Crystal & Symmetry & Method & Volume of the conventional unit cell (Z = 1) [Å³] & Volume per atom [Å³] \\
\hline
NiAuCu3In & P-6m2 & DFT (PBEsol) & 82.39 & 13.73 \\